{"formula": "SmMgGe", "sg": "I4/mmm", "xc": "r²SCAN", "remark": "4f moments left out", "magnetic moment per formula unit [μB]": 0.00}
{"formula": "BaCuP₂O₇", "sg": "P1̄", "xc": "r2SCAN+U", "magnetic moment per formula unit [μB]": 0.00}